Simulation summary

Fe2AuGa (P4/mmm) by vdW-DF-cx (remark: another spin order may be lower) => magnetic moment 4.85 μB/formula unit
Cs2CaMgMn2Bi4 (P42/mcm) by DFT-r2SCAN => magnetic moment 8.01 μB/formula unit
Ta4CoFe3 (P4/mmm) by r²SCAN+rVV10 (remark: another spin order may be lower) => magnetic moment 4.68 μB/formula unit
Be2SnGeP4 (I-4) by DFT-HSE06 => magnetic moment 0.00 μB/formula unit
Ni2SiO4 (Fd-3m) by DFT-HSE06 => magnetic moment 0.00 μB/formula unit
AuGaTe2 (Ibam) by DFT-r2SCAN => magnetic moment 0.00 μB/formula unit
GeSeS (I212121) by DFT-r2SCAN => magnetic moment 0.00 μB/formula unit
SbSiTe3 (R-3) by rev-vdW-DF2 => magnetic moment 0.00 μB/formula unit
WMoO6 (P-43m) by DFT-HSE06 => magnetic moment 0.00 μB/formula unit
La2FeNiSi2 (P4/nmm) by DFT-r2SCAN => magnetic moment 0.00 μB/formula unit
InAlO2 (Pna21) by DFT-HSE06 => magnetic moment 0.00 μB/formula unit
CsBaTa2S6 (Cm) by DFT-r2SCAN => magnetic moment 0.00 μB/formula unit
SiS3 (P21/c) by r²SCAN+rVV10 => magnetic moment 0.00 μB/formula unit
NiO (I4/mmm) by DFT-r2SCAN (remark: not the ground state) => magnetic moment 2.0 μB/formula unit
Li6GeS (I41/amd) by DFT-r2SCAN => magnetic moment 0.00 μB/formula unit
AgCuMn2O4 (P-6m2) by DFT-r2SCAN (remark: not the ground state) => magnetic moment 8.0 μB/formula unit